Simulation summary

| compound | space group | theory | remark | result |
|---|---|---|---|---|
| Si₇C | P4̄3m, #215 | optB88-vdW | - | cell volume V 140.5 Å³; number of formula units Z 1 |
| La₅Zn₂Al | I4/mcm, #140 | r²SCAN | - | cell volume V (Z = 4) 951.7 Å³; volume per atom 29.74 Å³ |
| Co₂PtCu₂ | Cmmm, #65 | r²SCAN | - | cell volume V 241.6 Å³; number of atoms in the cell 20 |
| CaCd₂AsBi | P3m1, #156 | PET-OMAD-S (machine-learned potential) | - | cell volume V 132.7 Å³; number of formula units Z 1 |
| GeSiC₂ | R3m, #160 | PBEsol | - | cell volume V (hexagonal axes) 138.7 Å³; number of atoms in the cell 12 |
| α-beryllium chloride | - | PBE+D3(BJ) | - | cell volume V (Z = 4) 262.8 Å³; volume per atom 21.90 Å³ |
| La₂AlTe | Cmcm, #63 | BEEF-vdW | - | cell volume V (Z = 4) 519.6 Å³ |
| Zr₄NbGa₃ | I4/mcm, #140 | r²SCAN | - | cell volume V (32 atoms) 617.9 Å³ |
| CrB-type YCo | Cmcm | PBEsol | - | cell volume V 153.9 Å³; number of formula units Z 4 |
| MnRhNiSn | F4̄3m, #216 | PET-OMat-S (machine-learned potential) | - | cell volume V 237.0 Å³; number of formula units Z 4; volume per atom 14.81 Å³ |
| ScFeOs₂Al₂ | P3̄m1, #164 | r²SCAN | - | cell volume V (6 atoms) 86.34 Å³; volume per atom 14.39 Å³ |
| ZrSi₃CGe₃ | R3m, #160 | MACE-MPA-0 (machine-learned potential) | - | cell volume V (hexagonal axes) 476.1 Å³; number of atoms in the cell 24 |
| Ga₅AlP₃Sb₃ | P3m1, #156 | r2SCAN+D3(BJ) | - | cell volume V (Z = 1) 288.8 Å³ |
| SrMnZnSb | P4/nmm | PBEsol | not the ground state | cell volume V 188.1 Å³; number of formula units Z 2; volume per atom 23.52 Å³ |
| In3GaSe2S2 | R3m | PET-OMat-S+D3(BJ) (machine-learned potential) | - | cell volume V (hexagonal axes) 633.7 Å³; number of formula units Z 3 |
| CaAu₂Si₂ | I4/mmm, #139 | PBEsol | - | cell volume V 185.2 Å³; number of atoms in the cell 10 |
| Pt3Cr(SO4)4 | P-1 | r²SCAN | - | cell volume V (24 atoms) 348.2 Å³ |
| GeSSe | P3̄m1, #164 | PBE+D3(BJ) | - | cell volume V 124.7 Å³; number of atoms in the cell 6 |
| Na3RhSn4 | P4/mmm | r2SCAN+rVV10 | - | cell volume V (Z = 1) 178.3 Å³ |
| Ti₃MoCo₂Si₃ | Amm2, #38 | r2SCAN+rVV10 | - | cell volume V 241.1 Å³; number of atoms in the cell 18; volume per atom 13.40 Å³ |
| cesium chromium trichloride | C2/c, #15 | PBE | - | cell volume V 602.8 Å³; number of atoms in the cell 20 |
| IrN | F-43m | optB88-vdW | - | cell volume V 100.5 Å³; number of atoms in the cell 8; volume per atom 12.57 Å³ |
| TiNiGeSi | Pmn2₁, #31 | PBEsol | - | cell volume V (8 atoms) 108.0 Å³; volume per atom 13.50 Å³ |
| AlP₂ | P6/mmm, #191 | PW91 | - | cell volume V 48.49 Å³; number of formula units Z 1 |
| Pb₅CdTe₆ | C2/m, #12 | PET-MAD-S 1.6 (machine-learned potential) | - | cell volume V 813.3 Å³; number of atoms in the cell 24 |
| Ta₄SiC₂Sb | P6̄m2, #187 | SevenNet-l3i5 (machine-learned potential) | - | cell volume V (Z = 1) 120.3 Å³ |
| YSc₅N₆ | P2/m, #10 | PET-MAD-S 1.6 (machine-learned potential) | - | cell volume V 142.0 Å³; number of formula units Z 1 |
| Y₂ScGaN₄ | P2/m, #10 | PET-MAD-S 1.6 (machine-learned potential) | - | cell volume V 100.8 Å³; number of formula units Z 1 |
| Be₂SiP₂Se | I4̄m2, #119 | r2SCANh | - | cell volume V 201.6 Å³; number of formula units Z 2 |
| In₂NAs | P3m1, #156 | PET-OMat-S (machine-learned potential) | - | cell volume V (Z = 1) 89.30 Å³ |
| TlCu₃Re₆Te₃Se₃S₅ | R3c, #161 | r²SCAN | - | cell volume V (hexagonal axes, Z = 6) 2708 Å³; volume per atom 21.49 Å³ |
| chalcopyrite Ga2PAs | I-42d | PBEsol | - | cell volume V 341.2 Å³; number of formula units Z 4; volume per atom 21.33 Å³ |